MoNbSr2O6 (No. 12) by r²SCAN+U and HSE06 => ε_inf 5.81, ε_ion 16.6, refractive index 2.41, Δn 0.068, reflectivity below the band gap 0.171, optical polarizability 19.3 Å³ per formula unit
Al4Pd2Mn (No. 166), at the lattice parameters of MnNi2Al4 by r²SCAN => magnetic moment per atom 0.4 μB per atom
rock-salt LiI, type: zinc blende by the RPA on a second structure type (on r²SCAN's orbitals) => random phase approximation (RPA) relative energy of the sphalerite-type structure -11 meV/atom, absolute RPA energy difference from the zinc-blende structure 11 meV/atom
TiNi2Si2Bi (No. 6) by r²SCAN (remark: the magnetic order is undecided) => highest magnetic moment on any atom 0.22 μ_B, magnetic polarization J 0.00 T, magnitude of the spin polarization at the Fermi level 1 %, E(lowest non-FM order) − E(FM) 0.0 meV per magnetic atom
Cu2GeO3 (No. 9) by r²SCAN + SOC (remark: The undoped crystal's own electrons and holes change the coefficient by 10 μV/K or more up to 10¹⁸ per cm³ at 300 K, up to 10²⁰ at 600 K and up to 10²¹ at 900 K, and the second set's often at heavier doping and lower temperature too. Those values, of which some even have their sign reversed, hang on the gap, and on giving electrons and holes the same relaxation time. r2SCAN usually makes a gap too narrow. HSE06 gives these bands a gap of 1.53 eV) => Seebeck coefficient along the most conductive principal axis at 300 K without doping -349 μV K⁻¹, Seebeck coefficient along the most conductive principal axis at 600 K without doping -223 μV K⁻¹, Seebeck coefficient along the most conductive principal axis at 900 K without doping -188 μV K⁻¹, undoped Seebeck coefficient along the second-best conducting direction at 300 K -588 μV K⁻¹, undoped Seebeck coefficient along the second-best conducting direction at 600 K -328 μV K⁻¹, undoped Seebeck coefficient along the second-best conducting direction at 900 K -245 μV K⁻¹
Ga2InN2As (No. 44) by r²SCAN => mean atomic volume 16 Å³ per atom
Pt4CaSr2Ge3 (No. 115) by r²SCAN => imaginary part of the interband dielectric function at 0.5 eV 72, imaginary part of the interband dielectric function at 0.75 eV 44, imaginary part of the interband dielectric function at 1 eV 33, imaginary part of the interband dielectric function at 1.25 eV 20, imaginary part of the interband dielectric function at 1.5 eV 17, imaginary part of the interband dielectric function at 2 eV 7.5
Ga2Rh5Y2Sb (No. 127) by r²SCAN => theoretical bandgap 0.0 eV
anatase TiO2, +3.38% [001]/[100] shear strain by BLYP => hole effective mass mh* harmonically averaged over directions 1.527 mₑ, E_strained − E_unstrained 2.158 meV/atom, stress in shear 1.597 GPa [experimental value: unstrained TiO2 (anatase, I41/amd): hole mass = 0.8 m_e]
C13H12O2 (No. 2) by r²SCAN+rVV10 => electron m* at 11° relative to the a axis 1.1 mₑ, electron effective mass at 13° from the b axis 3.3 mₑ, electron effective mass at 11° from the normal to the ab plane 7.3 mₑ
VEuCsS4 (No. 11) by HSE06 => theoretical direct band gap 1.26 eV
SnW3V2 (No. 65) by r²SCAN => average distance from W to its 8 nearest neighbors 2.735 Å
Fr2MgH4 (I4/mmm) by r²SCAN => mean atomic volume 21 Å³ per atom
YB (Pnma), (101) surface, ending in 2 Y over Y by r²SCAN => work function Φ 2.7 eV
SnPt5 (No. 65), (0 1 0) facet, 11.9 Å thick layer by HSE06 (remark: doubtful: it includes the strain energy of another functional's geometry) => specific surface energy 1.8 J m-2
Ga3Al3P4Sb2 (P3m1) by r²SCAN => bulk modulus K 72 GPa